Computed values

Within HSE06 hybrid DFT, CeNa3Te6Th2 (C2/m, monoclinic) is found to have a calculated band-gap energy of 0.00 eV.
Within r2SCAN meta-GGA, Mg2Sn2Sr (I4/mmm, tetragonal) is found to have an elastic constant C11 of 84.3 GPa, an elastic constant C12 of 13.6 GPa, an elastic constant C13 of 25.5 GPa, an elastic constant C33 of 84.9 GPa, an elastic constant C44 of 21.2 GPa and an elastic constant C66 of 16.7 GPa.
Cd2NpO6Pd (C2/m, monoclinic) was studied in r2SCAN meta-GGA, where its distance to the convex hull equals 29 meV atom⁻¹, its cohesive energy (E_coh) equals 4.59 eV per atom, its density equals 7.96 g/cc and its formation energy with SOC equals -1.854 eV per atom.
Ag5LaS4 (C2/m, monoclinic) was studied in r2SCAN meta-GGA, where its elastic constant C46 equals -4.2 GPa.